Compound, Symmetry, Functional, Result
trigonal Rb2PdF6, "P-3m1, No. 164", HSE06 hybrid DFT, calculated direct band gap 4.658 eV; polycrystalline shear modulus in the Voigt-Reuss-Hill approximation 9.42 GPa; modulus of elasticity (Hill average) 24.63 GPa; elastic stiffness coefficient c11 46.14 GPa; elastic stiffness coefficient c12 16.67 GPa; elastic stiffness coefficient c13 11.06 GPa
InGaAl2N4, P3m1, evGW0@r2SCAN, calculated direct band gap 2.518 eV